With r²SCAN + SOC, we obtain for the titanium cobalt antimonide Ti5CoSb3 (P63/mcm) a μ_orb of Co (spins ∥ c) of 0.061 μ_B and a Co orbital moment for magnetization along the a axis of 0.049 μ_B.

Calculations on Ta4MnCo intermetallic (I422) with r²SCAN + SOC yield a μ_orb of Ta (spins ∥ c) of -0.019 μ_B, a μ_orb of Co (spins ∥ c) of 0.071 μ_B, a Mn orbital moment for magnetization along the a axis of -0.034 μ_B and a Co orbital moment for magnetization along the a axis of 0.055 μ_B.

With r²SCAN + SOC, we obtain for NbMnCoRu intermetallic (F-43m) a Mn orbital moment for magnetization along the a axis of 0.011 μ_B, a Co orbital moment for magnetization along the a axis of 0.044 μ_B and a Ru orbital moment for magnetization along the a axis of -0.002 μ_B.

Calculations on Ta2Nb3Fe (Cmmm) with r²SCAN + SOC yield a Ta orbital moment for magnetization along the b axis of -0.008 μ_B, a Fe orbital moment for magnetization along the b axis of 0.054 μ_B, a μ_orb of Ta (spins ∥ c) of -0.014 μ_B and a μ_orb of Fe (spins ∥ c) of 0.061 μ_B.

With r²SCAN + SOC, we obtain for Ni2PtAu (P4/mmm) a μ_orb of Au (spins ∥ c) of 0.010 μ_B and an Au orbital moment for magnetization along the a axis of 0.021 μ_B.

Calculations on NiPdAg intermetallic (P4/nmm) with r²SCAN + SOC yield a μ_orb of Ni (spins ∥ c) of 0.052 μ_B and a Ni orbital moment for magnetization along the a axis of 0.056 μ_B.

With r²SCAN + SOC, we obtain for Hf2TaMn3 intermetallic (P63/mmc) a Mn orbital magnetic moment (spin quantization axis along [120]) of -0.027 μ_B.

Calculations on the calcium cobalt gallium boride CaCo2Ga2B (P4/mmm) with r²SCAN + SOC yield a Co orbital moment for magnetization along the a axis of 0.020 μ_B and a B orbital moment for magnetization along the a axis of 0.001 μ_B.